Calculated properties

crystal	space group	method	result
Ni2Si3	P6_3/mmc	DFT (PBEsol)	unit cell volume 127.7 Å³; number of formula units Z 2; volume per atom 12.77 Å³
FeCo2Cu	P4/mmm	DFT-LDA	unit cell volume (4 atoms) 41.67 Å³